## SrY2F8 (P4/mmm)
HSE06 hybrid DFT results
volume of the unit cell (11 atoms): 171.0 Å³

## MgO12P4V (No. 15)
HSE06 hybrid DFT results
unit-cell volume: 879.1 Å³
number of formula units Z: 4

## Cu2RhTi (No. 139)
r2SCAN meta-GGA results
unit-cell volume: 104.2 Å³
number of formula units Z: 2

## In2STe2 (No. 109)
AM05 results
unit cell volume (Z = 4): 818.9 Å³

## fcc indium
DFT (PBEsol) results
unit-cell volume (4 atoms): 102.7 Å³

## Tl3Ga3S3Te2Se (P31m)
HSE06+D3(BJ) results
cell volume (Z = 1): 316.2 Å³

## ordered Ta0.5Nb0.5P (No. 25)
DFT (PBE) results
volume of the conventional unit cell: 63.96 Å³
number of atoms in the cell: 4
volume per atom: 15.99 Å³

## Ge4Rh6Zr (No. 187)
r2SCAN meta-GGA results
unit cell volume: 165.6 Å³
number of formula units Z: 1

## B2Al2P3Sb (R3m)
r2SCAN meta-GGA results
volume of the unit cell (hexagonal axes, 24 atoms): 422.6 Å³
volume per atom: 17.61 Å³

## Mo3S6TaTe2 (No. 187)
PBE+D3(BJ) results
unit cell volume: 229.8 Å³
number of formula units Z: 1

## Ge2NbSi8Zr (No. 38)
r2SCAN meta-GGA results
conventional cell volume: 417.9 Å³
number of formula units Z: 2

## PS2 (No. 164)
r²SCAN+rVV10 results
unit cell volume: 53.94 Å³
number of atoms in the cell: 3

## As2GaIn2Sb (No. 156)
DFT (PBE) results
unit cell volume (6 atoms): 179.7 Å³

## As2Be2Zn (No. 115)
r2SCAN meta-GGA results
cell volume: 83.55 Å³
number of formula units Z: 1

## anatase (titanium dioxide)
MS1 results
conventional cell volume (12 atoms): 139.3 Å³

## Hf5InLa3S10Se3 (No. 12)
r2SCAN meta-GGA results
cell volume: 2123 Å³
number of formula units Z: 4
volume per atom: 24.12 Å³

## C2SbTi3 (No. 194)
r2SCAN meta-GGA results
unit cell volume: 159.0 Å³
number of formula units Z: 2

## BaCoF5 (No. 19)
r²SCAN+U results
unit-cell volume: 393.4 Å³
number of formula units Z: 4
volume per atom: 14.05 Å³

## GaInMgTe4 (No. 82)
PET-OMat-S (machine-learned potential) results
conventional cell volume (14 atoms): 488.9 Å³

## Cd3TeO6 (P21/c)
r²SCAN+rVV10 results
unit cell volume (20 atoms): 248.2 Å³

## WI2Cl2 (C2/m)
r²SCAN+U+rVV10 results
unit cell volume: 305.2 Å³
number of formula units Z: 2

## Co2Ni2SnY (No. 65)
rVV10 results
cell volume (Z = 2): 187.4 Å³

## InAlP2 (P-4m2)
DFT (PBEsol) results
cell volume: 182.3 Å³
number of formula units Z: 2

## Al2LaO6Sc (No. 164)
DFT (PBE) results
unit cell volume: 121.1 Å³
number of formula units Z: 1